Simulation summary

We ran DFT-r2SCAN on Fe(OH)2F (Cm) and found that its unit cell volume is 241.7 Å³ and its number of atoms in the cell is 24.